DFT results

Ca3Gd9Al13Si7O44N4 [C2]
functional: DFT-r2SCAN
atomic volume: 10.9 Å3/atom

C15H13FO3S [P-1]
functional: r²SCAN+rVV10
density-of-states mass of conduction electrons: 6.4 m0
effective density of states for electrons at T = 300 K: 4.1e+20 cm^-3
energy of the next conduction band above the lowest one: 0.14 eV
hole effective mass m$_h$*: 40 m0
m$_{dh}$*: 15 m0
valence-band effective DOS at 300 K: 1.4e+21 cm^-3

tetragonal Mg$_3$Ir$_2$Ag (110) [P4/mmm], 6.7 Å slab
functional: r²SCAN+rVV10
work function Φ: 4.42 eV

SrLaAgIn, (110) film, about 8 Å thick, with Zn for the outermost In
functional: DFT-HSE06
average DOS within approximately ±0.2 eV of the Fermi level: 0.662 states/eV per atom

triclinic C$_5$H$_{15}$NO$_7$P$_2$ [P-1]
functional: DFT-HSE06
calculated VBM–CBM gap: 7.78 eV

monoclinic HfZr$_2$MoN$_4$ [C2]
functional: MACE-MPA-0 (machine-learned potential)
E$_f$: -1.41 eV atom⁻¹

tetragonal AgAlSiSe$_4$ [I-4], vanadium dopant on an Al site
functional: r²SCAN+rVV10 with HSE06 band edges
(0/+1) charge transition level above the VBM: 0.54 eV
(0/+1) charge transition level below the CBM: 2.40 eV
(−1/0) charge transition level above the VBM: 1.87 eV
(−1/0) charge transition level below the CBM: 1.07 eV

cubic Cd$_2$AgSn [F-43m]
functional: DFT-PBEsol
lowest Γ-point phonon frequency excluding acoustic modes (imaginary reported as negative): 57.26 cm-1

monoclinic ordered AgGa$_{2.5}$Al$_{2.5}$ [C2/m]
functional: DFT-r2SCAN
resistivity–mean free path product along the worst axis: 13.3 ×10⁻¹⁶ Ω m²

tetragonal LaZn$_2$PN$_4$ (100) [I-42m], terminated by 2 N, with LaZn$_2$P beneath, from the bulk band edges
functional: DFT-HSE06
surface EA: 3.17 eV

P-3m1 La2O3(0001) on I41/amd HfSiO4(100)
functional: r²SCAN+rVV10
work of interfacial separation: 1.93 J m-2
shortest film–substrate distance: 2.00 Å
interface dipole: -1.54 eV

monoclinic Ag$_2$CdSiSe$_2$S$_2$ [C2], H$_{\mathrm{i}}$ defect, defect formation energy minimized over growth conditions
functional: r²SCAN with HSE06 band edges
formation energy with the Fermi level at midgap: 1.39 eV